GFN1-xTB (tight binding) gives AlInP2 (space group P-4m2) a unit cell volume of 190.6 Å³, a number of formula units Z of 2 and a volume per atom of 23.83 Å³.
PET-OMAD-S (machine-learned potential) predicts that In2YKI6 (space group R3) has a unit cell volume (hexagonal axes) of 1325 Å³ and a number of atoms in the cell of 30.
DFT-r2SCAN predicts that Gd2MoO5 (space group I4/m) has a conventional cell volume (Z = 4) of 437.1 Å³ and a volume per atom of 13.66 Å³.
DFT-r2SCAN predicts that TaWSi2C4 (space group P3m1) has a cell volume of 95.47 Å³, a number of formula units Z of 1 and a volume per atom of 11.93 Å³.
rev-vdW-DF2 gives SnGa6O10F2 (space group Cm) a unit-cell volume (38 atoms) of 434.3 Å³.
DFT-PBE predicts that Ga3Zn3Pt4 (space group P2/m) has a volume of the unit cell of 167.5 Å³ and a number of formula units Z of 1.
r2SCAN+rVV10 gives Sc3Si6N11 (space group P4bm) a volume of the conventional unit cell of 449.6 Å³ and a number of atoms in the cell of 40.
DFT-r2SCAN predicts that Ru2CoTi3Si3 (space group Amm2) has a unit cell volume of 247.1 Å³, a number of atoms in the cell of 18 and a volume per atom of 13.73 Å³.
PET-OMat-S (machine-learned potential) gives Co5MoWTa (space group Amm2) a volume of the conventional unit cell of 201.6 Å³ and a number of atoms in the cell of 16.
r2SCAN+rVV10 gives Nb2Cu3K3Se8 (space group C2/c) a volume of the unit cell (Z = 4) of 1716 Å³.
vdW-DF-cx predicts that SnSb2Se2Te2 (space group R3m) has a unit cell volume (hexagonal axes) of 612.3 Å³ and a number of atoms in the cell of 21.
DFT-r2SCAN predicts that Cs2TaF4 (space group Fmmm) has a volume of the unit cell (28 atoms) of 557.7 Å³.
DFT-PBE gives hexagonal-diamond Ge (space group P63/mmc) a conventional cell volume (4 atoms) of 95.72 Å³.
DFT-r2SCAN gives CdSiCTe (space group R3m) a unit cell volume (hexagonal axes, 12 atoms) of 270.1 Å³.
DFT-PBEsol predicts that Al2Ni3ZnTi2 (space group P-4m2) has a cell volume V (Z = 1) of 102.7 Å³.
r2SCAN+rVV10 predicts that Al2Mg2S5 (space group P-3m1) has a volume of the unit cell (9 atoms) of 178.7 Å³ and a volume per atom of 19.85 Å³.
B3LYP predicts that Li2SO4·H2O (space group P2_1) has a volume of the conventional unit cell (20 atoms) of 212.6 Å³.
PET-OMat-S (machine-learned potential) gives NiCoPtSi6 (space group I4mm) a cell volume V (18 atoms) of 253.0 Å³.
vdW-DF2 gives Pb2Ni3S2 (space group R-3m) a volume of the conventional unit cell (hexagonal axes) of 429.9 Å³, a number of formula units Z of 3 and a volume per atom of 20.47 Å³.
r2SCAN+rVV10 gives cubic perovskite SnCsCl3 a volume of the unit cell of 168.3 Å³, a number of atoms in the cell of 5 and a volume per atom of 33.66 Å³.
PET-OMat-S (machine-learned potential) gives MnRu3 (space group P4/mmm) a volume of the unit cell (4 atoms) of 52.98 Å³ and a volume per atom of 13.24 Å³.
DFT-r2SCAN predicts that MoTiCr4N6 (space group Pmmn) has a volume of the unit cell (Z = 2) of 219.8 Å³.
r2SCAN+rVV10 predicts that BeLiBr3 (space group C222_1) has a volume of the unit cell of 499.8 Å³ and a number of atoms in the cell of 20.
r2SCAN+rVV10 gives Mg5OS4 (space group R-3m) a unit cell volume (hexagonal axes, Z = 3) of 471.9 Å³ and a volume per atom of 15.73 Å³.
HSE06+D3 gives V2Ag4O7 (space group Pbca) a volume of the unit cell (Z = 16) of 2791 Å³.
DFT-r2SCAN gives Nb8In7NaF48 (space group R-3) a conventional cell volume (hexagonal axes, 192 atoms) of 3642 Å³.
HISS gives PbW4La2SiGe2C2 (space group I4mm) a cell volume of 414.5 Å³ and a number of atoms in the cell of 24.
MACE-MPA-0+D3(BJ) (machine-learned potential) predicts that TiZr2HfS4O4 (space group C2) has a conventional cell volume of 410.6 Å³ and a number of formula units Z of 2.
SevenNet-0+D3(BJ) (machine-learned potential) gives Sr2OCl2 (space group Cmmm) a volume of the unit cell (10 atoms) of 236.6 Å³.
GAM gives Yb2O2Se (space group P-3m1) a unit cell volume of 84.37 Å³, a number of formula units Z of 1 and a volume per atom of 16.87 Å³.
vdW-DF-cx gives Ca3SSe2 (space group Immm) a volume of the conventional unit cell of 296.9 Å³ and a number of atoms in the cell of 12.
MS1 gives HgNaCsSe2 (space group I-4m2) a volume of the unit cell of 315.4 Å³, a number of atoms in the cell of 10 and a volume per atom of 31.54 Å³.